Computed values

## ZnMn3(P2O7)2 (P2_1/c)
r2SCAN+U results
mean atoms-in-molecules (AIM) basin volume for Zn: 10.7 Å3
mean atoms-in-molecules (AIM) basin volume for Mn: 10.0 Å3
mean atoms-in-molecules (AIM) basin volume for P: 2.8 Å3
mean atoms-in-molecules (AIM) basin volume for O: 14.0 Å3

## Mg5Zn4Al4 (I4/m)
r²SCAN results
mean atoms-in-molecules (AIM) basin volume for Mg: 7.7 Å3
mean atoms-in-molecules (AIM) basin volume for Zn: 32.5 Å3
mean atoms-in-molecules (AIM) basin volume for Al: 16.6 Å3

## C6H10Ba2O12S2 (P2_1/m)
r2SCAN+rVV10 results
mean atoms-in-molecules (AIM) basin volume for Ba: 23.7 Å3
mean atoms-in-molecules (AIM) basin volume for H: 2.8 Å3
mean atoms-in-molecules (AIM) basin volume for C: 9.9 Å3
mean atoms-in-molecules (AIM) basin volume for O: 16.6 Å3
mean atoms-in-molecules (AIM) basin volume for S: 5.2 Å3

## AuRh2Te4 (C2/m)
r²SCAN results
mean atoms-in-molecules (AIM) basin volume for Au: 21.7 Å3
mean atoms-in-molecules (AIM) basin volume for Rh: 17.7 Å3
mean atoms-in-molecules (AIM) basin volume for Te: 28.3 Å3

## Co2Ni9Ir (P4/mmm)
r²SCAN results
mean atoms-in-molecules (AIM) basin volume for Co: 10.4 Å3
mean atoms-in-molecules (AIM) basin volume for Ni: 10.5 Å3
mean atoms-in-molecules (AIM) basin volume for Ir: 16.1 Å3

## NaNdTiO4 (P4/nmm)
r²SCAN results
mean atoms-in-molecules (AIM) basin volume for Na: 9.0 Å3
mean atoms-in-molecules (AIM) basin volume for Nd: 15.8 Å3
mean atoms-in-molecules (AIM) basin volume for Ti: 7.0 Å3
mean atoms-in-molecules (AIM) basin volume for O: 14.6 Å3

## CaPt2B2C (I4/mmm)
r²SCAN results
mean atoms-in-molecules (AIM) basin volume for Ca: 12.4 Å3
mean atoms-in-molecules (AIM) basin volume for Pt: 19.0 Å3
mean atoms-in-molecules (AIM) basin volume for B: 5.0 Å3
mean atoms-in-molecules (AIM) basin volume for C: 17.2 Å3

## Tl2BaMo2O8 (R-3m)
r²SCAN results
mean atoms-in-molecules (AIM) basin volume for Tl: 26.5 Å3
mean atoms-in-molecules (AIM) basin volume for Ba: 25.0 Å3
mean atoms-in-molecules (AIM) basin volume for Mo: 11.1 Å3
mean atoms-in-molecules (AIM) basin volume for O: 16.7 Å3

## Ag3Au (Pmmm)
r²SCAN results
mean atoms-in-molecules (AIM) basin volume for Ag: 16.6 Å3
mean atoms-in-molecules (AIM) basin volume for Au: 19.5 Å3

## Ag4Te (I4/m)
r²SCAN results
mean atoms-in-molecules (AIM) basin volume for Ag: 18.3 Å3
mean atoms-in-molecules (AIM) basin volume for Te: 26.0 Å3

## CsIn2NpBr6 (R3)
r2SCAN+U results
mean atoms-in-molecules (AIM) basin volume for Cs: 40.4 Å3
mean atoms-in-molecules (AIM) basin volume for In: 33.6 Å3
mean atoms-in-molecules (AIM) basin volume for Np: 22.8 Å3
mean atoms-in-molecules (AIM) basin volume for Br: 43.4 Å3

## Ca3Cu2Ge4 (C2/m)
r²SCAN results
mean atoms-in-molecules (AIM) basin volume for Ca: 14.4 Å3
mean atoms-in-molecules (AIM) basin volume for Cu: 19.9 Å3
mean atoms-in-molecules (AIM) basin volume for Ge: 27.1 Å3

## Mn2Ru3Ga (Cmmm)
r²SCAN results
mean atoms-in-molecules (AIM) basin volume for Mn: 10.0 Å3
mean atoms-in-molecules (AIM) basin volume for Ru: 16.4 Å3
mean atoms-in-molecules (AIM) basin volume for Ga: 11.1 Å3

## ZnGa (C2/m)
r²SCAN results
mean atoms-in-molecules (AIM) basin volume for Zn: 15.2 Å3
mean atoms-in-molecules (AIM) basin volume for Ga: 17.5 Å3

## Ca3Ir2In3 (Pnma)
r²SCAN results
mean atoms-in-molecules (AIM) basin volume for Ca: 15.2 Å3
mean atoms-in-molecules (AIM) basin volume for Ir: 32.9 Å3
mean atoms-in-molecules (AIM) basin volume for In: 28.5 Å3

## ScZnGa2 (Cmcm)
r²SCAN results
mean atoms-in-molecules (AIM) basin volume for Sc: 12.2 Å3
mean atoms-in-molecules (AIM) basin volume for Zn: 16.5 Å3
mean atoms-in-molecules (AIM) basin volume for Ga: 19.8 Å3

## Zr3Zn4Al2 (C2/m)
r²SCAN results
mean atoms-in-molecules (AIM) basin volume for Zr: 16.0 Å3
mean atoms-in-molecules (AIM) basin volume for Zn: 19.5 Å3
mean atoms-in-molecules (AIM) basin volume for Al: 14.9 Å3

## ordered Ba0.75Ca0.25Ga (C2/m)
r²SCAN results
mean atoms-in-molecules (AIM) basin volume for Ba: 35.8 Å3
mean atoms-in-molecules (AIM) basin volume for Ca: 22.0 Å3
mean atoms-in-molecules (AIM) basin volume for Ga: 41.0 Å3

## LaPt2Al4 (Pnma)
r²SCAN results
mean atoms-in-molecules (AIM) basin volume for La: 22.8 Å3
mean atoms-in-molecules (AIM) basin volume for Pt: 35.4 Å3
mean atoms-in-molecules (AIM) basin volume for Al: 9.4 Å3

## Sr4Ca2Bi5 (Ibam)
r2SCAN+rVV10 results
mean atoms-in-molecules (AIM) basin volume for Sr: 21.9 Å3
mean atoms-in-molecules (AIM) basin volume for Ca: 15.9 Å3
mean atoms-in-molecules (AIM) basin volume for Bi: 52.3 Å3

## C15H14FNO2 (C2)
r2SCAN+rVV10 results
mean atoms-in-molecules (AIM) basin volume for C: 10.1 Å3
mean atoms-in-molecules (AIM) basin volume for H: 6.1 Å3
mean atoms-in-molecules (AIM) basin volume for O: 14.7 Å3
mean atoms-in-molecules (AIM) basin volume for N: 15.2 Å3
mean atoms-in-molecules (AIM) basin volume for F: 15.8 Å3

## Sc3IrGa2Al3 (P-62m)
r²SCAN results
mean atoms-in-molecules (AIM) basin volume for Sc: 11.6 Å3
mean atoms-in-molecules (AIM) basin volume for Ir: 37.0 Å3
mean atoms-in-molecules (AIM) basin volume for Ga: 28.8 Å3
mean atoms-in-molecules (AIM) basin volume for Al: 9.5 Å3

## CsK2LiI4 (Cmcm)
r2SCAN+rVV10 results
mean atoms-in-molecules (AIM) basin volume for Cs: 43.1 Å3
mean atoms-in-molecules (AIM) basin volume for K: 22.4 Å3
mean atoms-in-molecules (AIM) basin volume for Li: 4.2 Å3
mean atoms-in-molecules (AIM) basin volume for I: 62.3 Å3

## La3Co2Ga2 (Immm)
r²SCAN results
mean atoms-in-molecules (AIM) basin volume for La: 25.4 Å3
mean atoms-in-molecules (AIM) basin volume for Co: 19.5 Å3
mean atoms-in-molecules (AIM) basin volume for Ga: 26.7 Å3

## BaSb2Se4 (Cc)
r2SCAN+rVV10 results
mean atoms-in-molecules (AIM) basin volume for Ba: 27.4 Å3
mean atoms-in-molecules (AIM) basin volume for Sb: 25.0 Å3
mean atoms-in-molecules (AIM) basin volume for Se: 32.9 Å3

## Sr2InGa4Al3 (P-4m2)
r²SCAN results
mean atoms-in-molecules (AIM) basin volume for Sr: 19.8 Å3
mean atoms-in-molecules (AIM) basin volume for In: 25.3 Å3
mean atoms-in-molecules (AIM) basin volume for Ga: 27.7 Å3
mean atoms-in-molecules (AIM) basin volume for Al: 15.4 Å3

## Rb3P11 (Pbcn)
r2SCAN+rVV10 results
mean atoms-in-molecules (AIM) basin volume for Rb: 30.0 Å3
mean atoms-in-molecules (AIM) basin volume for P: 28.0 Å3

## Mg2Au4ZnAl (R-3m)
r²SCAN results
mean atoms-in-molecules (AIM) basin volume for Mg: 5.4 Å3
mean atoms-in-molecules (AIM) basin volume for Au: 25.2 Å3
mean atoms-in-molecules (AIM) basin volume for Zn: 12.9 Å3
mean atoms-in-molecules (AIM) basin volume for Al: 7.9 Å3

## RbCdSbI6 (P312)
r2SCAN+rVV10 results
mean atoms-in-molecules (AIM) basin volume for Rb: 30.3 Å3
mean atoms-in-molecules (AIM) basin volume for Cd: 18.7 Å3
mean atoms-in-molecules (AIM) basin volume for Sb: 23.3 Å3
mean atoms-in-molecules (AIM) basin volume for I: 52.9 Å3

## KScCl4 (Pbcn)
r2SCAN+rVV10 results
mean atoms-in-molecules (AIM) basin volume for K: 21.8 Å3
mean atoms-in-molecules (AIM) basin volume for Sc: 9.7 Å3
mean atoms-in-molecules (AIM) basin volume for Cl: 34.7 Å3

## RbPbIrCl6 (P-31c)
r2SCAN+rVV10 results
mean atoms-in-molecules (AIM) basin volume for Rb: 28.6 Å3
mean atoms-in-molecules (AIM) basin volume for Pb: 25.6 Å3
mean atoms-in-molecules (AIM) basin volume for Ir: 14.9 Å3
mean atoms-in-molecules (AIM) basin volume for Cl: 32.5 Å3

## Pd2Si (P-62m)
r²SCAN results
mean atoms-in-molecules (AIM) basin volume for Pd: 15.8 Å3
mean atoms-in-molecules (AIM) basin volume for Si: 10.8 Å3